First-principles data

crystal & space group & method & magnetic moment per formula unit [μB] \\
\hline
HfZr2N & P63/mmc & r²SCAN+rVV10 & 0.00 \\